Calculated properties

Within r²SCAN, TmPdSn [P-62m] is found to have a wavelength (dip in reflectance) of 470 nm and a reflectance (dip in reflectance) of 41 %.
Within r²SCAN, TlCu2S2 [I4/mmm] is found to have a wavelength (dip in reflectance) of 470 nm and a reflectance (dip in reflectance) of 23 %.
YPdZnSi2 [I-4m2] was studied in r²SCAN, where its wavelength (dip in reflectance) equals 500 nm and its reflectance (dip in reflectance) equals 43 %.
Within r²SCAN, ScPdAuSn [F-43m] is found to have a wavelength (dip in reflectance) of 440 nm and a reflectance (dip in reflectance) of 31 %.
Cu2AlGeS4 [I-42m] was studied in r²SCAN, where its wavelength (dip in reflectance) equals 490 nm and its reflectance (dip in reflectance) equals 15 %.
Sc5Ru4Rh [P4/mmm] was studied in r²SCAN, where its wavelength (dip in reflectance) equals 650 nm and its reflectance (dip in reflectance) equals 33 %.
Within r²SCAN, SrZnIn [P-6m2] is found to have a wavelength (dip in reflectance) of 430 nm and a reflectance (dip in reflectance) of 34 %.
Sn4As3Se [Cmmm] was studied in r2SCAN+rVV10, where its wavelength (dip in reflectance) equals 470 nm and its reflectance (dip in reflectance) equals 68 %.
CaAu4Al8Si [I4/mmm] was studied in r²SCAN, where its wavelength (dip in reflectance) equals 620 nm and its reflectance (dip in reflectance) equals 33 %.
NbVCAs [P-3m1] was studied in r²SCAN, where its wavelength (dip in reflectance) equals 440 nm and its reflectance (dip in reflectance) equals 43 %.
Ta2AuC [P63/mmc] was studied in r²SCAN, where its wavelength (dip in reflectance) equals 470 nm and its reflectance (dip in reflectance) equals 45 %.
CaPtSi [Pnma] was studied in r²SCAN, where its wavelength (dip in reflectance) equals 450 nm and its reflectance (dip in reflectance) equals 34 %.
Sr2Ge3Si [Fmmm] was studied in r²SCAN, where its wavelength (dip in reflectance) equals 520 nm and its reflectance (dip in reflectance) equals 40 %.
Ag4Te3Se2 [C2/m] was studied in r2SCAN+rVV10, where its wavelength (dip in reflectance) equals 420 nm and its reflectance (dip in reflectance) equals 33 %.
Within r2SCAN+rVV10, In3Sn2Bi2 [Immm] is found to have a wavelength (dip in reflectance) of 580 nm and a reflectance (dip in reflectance) of 74 %.
AgAl2 [Pmmn] was studied in r²SCAN, where its wavelength (dip in reflectance) equals 550 nm and its reflectance (dip in reflectance) equals 76 %.